First-principles data

Formula & Symmetry & Method & Unit cell volume [Å³] & Number of atoms in the cell \\
\hline
Mn2PbNb2O9 & Cmc21 & PBE+U & 759.9 & 56 \\